First-principles data

Within r2SCAN, VCrRu2 (P4/mmm) (remark: another spin order may be lower) is found to have a total magnetic moment of 2.95 μB/formula unit.